According to r2SCAN, Ti(Ga) in non-crystalline Ga40O60 (mean over sites, EF = EV, reference phases ω-Ti and α-Ga) (remark: the same calculation in HSE06 failed its lab check; a learned potential made the glass; only 1 of 6 sites gave a value) has a formation energy E^f[X^q] at q = -1 of 1.31 eV.

According to HSE06, neutral V(O) in orthorhombic Si2N2O (neutral charge state) (remark: this method missed its lab check) has a formation energy referenced to half an isolated O2 molecule of 5.73 eV.